Calculated properties

compound	symmetry	theory	states at the Fermi level [per eV per atom]
Sc6NiRh5	Immm, no. 71	DFT (r2SCAN)	0.50